Calculations on SrPdBr5 (space group C2/c) with r2SCAN+rVV10 yield an average Bader volume of Sr of 20.3 Å3, an average Bader volume of Pd of 15.3 Å3 and an average Bader volume of Br of 35.1 Å3.

Calculations on InMn$_2$W (space group No. 123) with rSCAN yield a total magnetic moment per atom of 1.4 μB/atom.

Calculations on Ga$_2$S$_4$Te (space group No. 87) (calculated at 600 K) with r2SCAN+rVV10 yield a κ$_L$ along a of 2.7 W/m-K, a κ$_L$,b of 2.7 W/m-K and a lattice part of the thermal conductivity along c of 3.9 W/m-K.

With r2SCAN+rVV10 with HSE06 band edges, we obtain for a bromine atom occupying a tellurium lattice site in ScSiTe$_3$ (space group No. 162) (defect formation energy minimized over growth conditions) a formation energy at the VBM for charge state +1 of 0.28 eV and a formation energy at the VBM for charge state -1 of 2.33 eV.

Calculations on Mg$_3$NiO$_4$ (space group No. 221) with r2SCAN+U with the gap of HSE06, with independent particles yield an extinction coefficient k of the film at 365 nm of 0.00 and a 365 nm refractive index (RI) of the film of 1.91.

Calculations on F$_{34}$Fe$_7$Pb$_7$ (space group No. 2) with r2SCAN+U yield a total spin magnetization with SOC of 6.00 μB per formula unit.

With r2SCAN meta-GGA, we obtain for In$_2$Pt$_4$ScY (space group No. 187) a D(E$_F$) with spin-orbit interaction of 0.53 per eV per atom.

With MACE-MPA-0 (machine-learned potential), we obtain for Co$_2$Cu$_3$IrRh$_2$ (space group No. 69) a formation energy per atom of 0.1 eV per atom.